Computed values

## GeHgSeTe (P-6m2)
HISS results
computed band gap: 0.00 eV

## Na6MgTi3Si2O24P4 (P1)
HSE06 results
computed band gap: 4.38 eV

## AlAsSiSe (P3m1)
DD-RSH-CAM results
computed band gap: 1.84 eV

## Na3P3O9·6H2O (P-1)
HSE06 results
computed band gap: 7.11 eV

## HfSr2Te4 (Pbam)
LAK results
computed band gap: 0.82 eV

## VAuTlCl6 (P1)
r²SCAN+U+rVV10 results
computed band gap: 0.75 eV

## TiFe2Ba3O9 (P6_3mc)
HSE06 results
computed band gap: 1.91 eV

## CoRuSe4 (P21/c)
HSE06 results
computed band gap: 0.00 eV

## RuCoSc2C4 (P-4m2)
optB88-vdW results
computed band gap: 0.00 eV

## orthorhombic MnCoSi (Pnma)
optB88-vdW results
computed band gap: 0.00 eV

## BiCuS (Pnma)
r²SCAN results
computed band gap: 0.00 eV

## Cr2Mg3O9 (Cmcm)
HSE06 results
computed band gap: 3.99 eV

## C6H8N3O5Re (P-1)
rVV10 results
computed band gap: 3.16 eV

## CuPt12Re3 (P4/mmm), +3% shear strain between [001] and [100]
HSE06 results
computed band gap: 0.00 eV

## TiUCsTe5 (Pmma), +0.8% biaxial strain in the (001) plane
PBEsol results
computed band gap: 0.00 eV

## Sc4TaN5 (C2/m)
r²SCAN results
computed band gap: 0.00 eV

## Pd2SmGe2 (I4/mmm)
r²SCAN results
remark: 4f levels left out
computed band gap: 0.00 eV

## Pb2RbCl5 (P2_1/c)
HSE06, corrected for spin-orbit coupling results
computed band gap: 4.05 eV
experimental value: band gap 4.83 eV (monoclinic)

## CoIrRuNb (Pmmm), at 3 GPa
optB88-vdW results
computed band gap: 0.00 eV

## InHfSc2 (P4/mmm)
HSE06 results
computed band gap: 0.00 eV

## C10H24CdCl2N4S2 (P-1)
HSE06 results
computed band gap: 5.01 eV

## KRbCsH3 (P2_1/m)
HSE06 results
computed band gap: 3.81 eV

## PbBaGeO4 (P2_12_12_1)
HSE06 results
computed band gap: 4.73 eV

## GaMg2AgS4 (I-42m)
r²SCAN results
computed band gap: 2.62 eV

## MnNiO2F2 (P2/c)
r²SCAN+U results
computed band gap: 2.26 eV

## GeSi2As (P-3m1)
HSE06 results
computed band gap: 0.76 eV

## LaPSe (Pnma)
HSE06 results
computed band gap: 0.38 eV

## Pb2AlNbO6 (Fm-3m), +3.6% shear strain between [001] and [110]
HSE06 results
computed band gap: 3.42 eV

## HgSrO2 (R-3m)
HSE06 results
computed band gap: 4.01 eV

## Ag2BaSiTe4 (I222)
HSE06 results
computed band gap: 0.18 eV

## In2B3N4As (Imm2), +1.5% biaxial strain in the (001) plane
rev-vdW-DF2 results
computed band gap: 0.00 eV

## ordered Mg0.5Zn0.5S (P3m1)
HSE06 results
computed band gap: 3.67 eV